Simulation summary

V2AlC in R-3m, rhombohedral | PBEsol+DMFT | electronic specific heat coefficient Cel/T: 10.116 mJ/(mol K²); vs lab value: V2AlC (MAX phase, P63/mmc): Sommerfeld coefficient 9.08 mJ/(mol K²) (low-temperature heat capacity)
Y3NiAl3Ge2 in P-62m, hexagonal, (10-10) face, 6.0 Å film | PBEsol+DMFT | electronic specific heat coefficient Cel/T: 7.335 mJ/(mol K²)
Sc4IrNi2Zn in R-3m, rhombohedral, -0.5% uniaxial strain along [1-100] | PBEsol+DMFT | electronic specific heat coefficient Cel/T: 14.048 mJ/(mol K²)
IrCo in R-3m, rhombohedral, (10-11) face, 4.5 Å film | PBEsol+DMFT | electronic specific heat coefficient Cel/T: 28.72 mJ/(mol K²)
Zr4CoAg in P4/mmm, (110) surface, 4.5 Å film | PBEsol+DMFT | electronic specific heat coefficient Cel/T: 15.978 mJ/(mol K²)
CoNiAs in P4/nmm, tetragonal | PBEsol+DMFT | electronic specific heat coefficient Cel/T: 2.508 mJ/(mol K²)
AlRuNi2C in P4/mmm, tetragonal | PBEsol+DMFT | electronic specific heat coefficient Cel/T: 6.595 mJ/(mol K²)
TaCoNiGa in P-42m | PBEsol+DMFT | electronic specific heat coefficient Cel/T: 14.824 mJ/(mol K²)
MgLaPd2Ge2, (10-10)-oriented film, about 8 Å thick (on the ordered crystal's own axes), with Ni for the outermost Pd | PBEsol+DMFT | electronic specific heat coefficient Cel/T: 9.264 mJ/(mol K²)
TiTa2Mo in F-43m, cubic | PBEsol+DMFT | electronic specific heat coefficient Cel/T: 14.736 mJ/(mol K²)
Pt2Ni in I4/mmm, tetragonal, (100) face, 4.1 Å film | PBEsol+DMFT | electronic specific heat coefficient Cel/T: 38.10 mJ/(mol K²)
LuNi4Au in F-43m, cubic, on the lattice of HfNi4Au | PBEsol+DMFT | electronic specific heat coefficient Cel/T: 22.734 mJ/(mol K²)
NiSn2Pb2 in Immm, orthorhombic | PBEsol+DMFT | electronic specific heat coefficient Cel/T: 7.200 mJ/(mol K²)
Ni2Ag3 in R-3m | PBEsol+DMFT | electronic specific heat coefficient Cel/T: 22.290 mJ/(mol K²)
ZrTiSn in P4/nmm | PBEsol+DMFT | electronic specific heat coefficient Cel/T: 8.832 mJ/(mol K²)
RhIn2 in I4/mcm, tetragonal | PBEsol+DMFT | electronic specific heat coefficient Cel/T: 3.741 mJ/(mol K²)
WRu2Zn in Fm-3m, at 5 GPa | PBEsol+DMFT | electronic specific heat coefficient Cel/T: 1.388 mJ/(mol K²)
Pt2Ni5 in C2/m, monoclinic, (100) face, 7.9 Å film | PBEsol+DMFT | electronic specific heat coefficient Cel/T: 123.90 mJ/(mol K²)
NbCoTe2 in Cmce, orthorhombic | PBEsol+DMFT | electronic specific heat coefficient Cel/T: 10.192 mJ/(mol K²)
ZrNb2Al in P4/mmm, tetragonal | PBEsol+DMFT | electronic specific heat coefficient Cel/T: 11.600 mJ/(mol K²)
Ti2AlC MAX phase in P63/mmc, hexagonal, +4.5% biaxial strain in the (10-10) plane | PBEsol+DMFT | electronic specific heat coefficient Cel/T: 3.580 mJ/(mol K²); vs lab value: unstrained Ti2AlC (MAX phase, P63/mmc): Sommerfeld coefficient 4.6 mJ/(mol K²) (low-temperature heat capacity)
Nb6FeAs2 in P-62m, (10-10) surface, 6.1 Å film | PBEsol+DMFT | electronic specific heat coefficient Cel/T: 25.317 mJ/(mol K²)
CaMo2O5 in P21/m, monoclinic, +1.5% biaxial strain in the (100) plane | PBEsol+DMFT | electronic specific heat coefficient Cel/T: 12.528 mJ/(mol K²)
MoCo2Pt, (100)-oriented film, about 7 Å thick, with Ir for the outermost Co | PBEsol+DMFT | electronic specific heat coefficient Cel/T: 20.672 mJ/(mol K²)